{"compound": "Cu5AuZn2", "space_group": "Pbam", "method": "r2SCAN", "cell volume per atom [A^3/atom]": 13}
{"compound": "ordered Sn0.1Ge0.3Si0.6", "space_group": "Imm2", "system": "-1.5% biaxial strain in the (100) plane", "method": "PET-MAD-S 1.6 (machine-learned potential)", "cell volume per atom [A^3/atom]": 22}